Calculated properties

| Crystal | Symmetry | System | Theory | Remark | Result |
|---|---|---|---|---|---|
| tetragonal PbPr2Sc2O7 | #139 | - | HSE06 | - | largest spin moment on one atom 1.901 μB |
| rhombohedral Li4BaSb2 | #166 | - | PBEsol | - | formation energy -0.8 eV per atom |
| monoclinic Fr6IBr5 | #12 | - | r²SCAN+rVV10 | - | energy above hull 59 meV/atom; density 5.01 g/cm³; formation energy with spin-orbit coupling -1.891 eV/atom |
| orthorhombic RhIn2 | #36 | -3% uniaxial strain along [001] | MACE-MPA-0 (machine-learned potential) | without LO-TO splitting | highest zone-center phonon frequency 202 cm⁻¹ |